crystal; symmetry; case; method; result
MgZnV2O6; Cm; -; r2SCAN+U; "Pugh's ductility index (B/G) 2.92; speed of sound (longitudinal) 6.37 km s⁻¹; shear wave velocity 3.09 km s⁻¹; average elastic wave velocity v_m 3.47 km s⁻¹; T_D 438 K; minimum lattice thermal conductivity κ_min 1.3 W/m·K"
FeCo4; I4/m; -; DFT-r2SCAN; elastic stiffness C16 41.5 GPa
Mg3Hg2Se5; I-4m2; electrons in the conduction band; HSE06 + spin-orbit coupling; "Seebeck coefficient at 900 K and a carrier concentration of 1e+18 cm⁻³ -409 μV/K; Seebeck coefficient at 900 K and a carrier concentration of 1e+19 cm⁻³ -220 μV/K; Seebeck coefficient at 900 K and a carrier concentration of 1e+20 cm⁻³ -77 μV/K"
LaAuZn; P63/mmc; -; DFT-r2SCAN; "mean net atomic charge of La from Bader analysis 1.53 e; mean net atomic charge of Au from Bader analysis -1.39 e; mean net atomic charge of Zn from Bader analysis -0.14 e"